DFT results

[GW (G₀W₀@r2SCAN)] Cd3Zn2S4Te [R3m]: calculated smallest direct gap = 1.359 eV